Computed values

crystal; symmetry; theory; result
BaGa₂TiO₆; #15; r2SCAN meta-GGA; "E_hull 132 meV/atom; cohesive energy 5.56 eV atom⁻¹; density 4.47 g cm⁻³"
Ti₂PdCu₃; #15; r2SCAN meta-GGA; "plasma energy ħω_p 3.88 eV; Fermi velocity vF (rms) 3.01 ×10⁵ m/s; ρλ 10.7 ×10⁻¹⁶ Ω m²; ωp,min 3.51 eV; plasma frequency along the direction where it is highest 4.17 eV; ρ × λ (best axis) 9.45 ×10⁻¹⁶ Ω m²"